Calculated properties

formula, symmetry, system, functional, remark, result
TiTaC2, P-3m1, -, r2SCAN, -, calculated bandgap energy 0.0 eV
Ba2GdUO6, Fm-3m, -, r²SCAN+U, -, net spin moment 0.8 Bohr magnetons per atom
Na4SiO4, P-1, -, r2SCAN, -, rms vibrational amplitude of O in the a direction at 298 K 0.099 Å; rms displacement u_rms of O along [010] at T = 298 K 0.098 Å; u_rms of O along c at 298 K 0.101 Å
NbAsO4, P-1, -, r²SCAN+rVV10 shifted to the HSE06 gap, -, RI (long-wavelength limit) 2.17; electronic contribution to the dielectric constant 4.69; index of refraction at 589 nm 2.24; double refraction at long wavelengths 0.271; birefringence value (Δn) at λ = 589 nm 0.304; Abbe value 21
Ag2Ga2TeS3, C2, -, r2SCAN, -, V/N 24 A^3/atom
In2GaAs2Sb, I-4m2, "Pb_In defect, 1/10 substitution", PET-OMat-S (machine-learned potential), -, substitution energy 0.8 eV
Mg4P6N12Te, I-43m, n-type conduction, r²SCAN with spin–orbit coupling, -, Seebeck coefficient S at T = 900 K and doping concentration 1e+18 cm⁻³ -649 μV K⁻¹; Seebeck coefficient S at T = 900 K and doping concentration 1e+19 cm⁻³ -452 μV K⁻¹; Seebeck coefficient S at T = 900 K and doping concentration 1e+20 cm⁻³ -268 μV K⁻¹; Seebeck coefficient S at T = 900 K and doping concentration 1e+21 cm⁻³ -129 μV K⁻¹
BaMn2(PO4)2, R-3, -, r²SCAN+U, without LO-TO splitting, highest Γ-point phonon frequency 1170 cm^-1
monoclinic ZrO2, -, Ta_Zr defect, the study of a defect in HSE06 (with r²SCAN's lattice and size correction), -, E_C − E_D (HSE06) 0.69 eV; HSE06-calculated depth ΔE of the deepest defect level from the closer of E_c and E_v 0.69 eV
β-Ga2O3, C2/m, interstitial Cl, r²SCAN with HSE06 band edges, -, transition level (+/-) above E_v 2.79 eV; transition level (+/-) below E_c 1.39 eV
LuMoO4, P-1, -, an optimally tuned hybrid (PBE-based), -, tuned short-range exact-exchange mixing parameter 24.8 %; spread Ω of the Wannier function used in the optimal tuning 4.99 Å²
melt-quenched amorphous HfO2-Al2O3-La2O3 (molar ratio 71.8:22.4:5.8), -, -, r2SCAN, a learned potential made the glass, DC dielectric constant 15.840